r²SCAN+DMFT at 600 K with no U on the anions gives ilmenite nickel titanate (space group R-3, rhombohedral) an optical absorption edge of the insulator at α = 5 μm⁻¹ from dynamical mean-field theory of 3.2 eV, a DMFT-calculated solar absorptivity of the insulator at a film thickness of 200 nm of 4 %, an α(633 nm) from DMFT of 0.0 per μm, a reflectivity at 633 nm (DMFT) of 17 % and a PM-state gap in the DMFT optical-response calculation of 3.1 eV.